{"compound": "B₂AsBi", "space_group": "P-4m2, #115", "method": "PBEsol", "density [g/cm³]": 7.620, "mean distance to the nearest neighbour [Å]": 2.169, "lattice constant a [Å]": 3.596, "lattice constant c [Å]": 5.147, "mean distance from the Bi site to its 4 nearest neighbours [Å]": 2.306}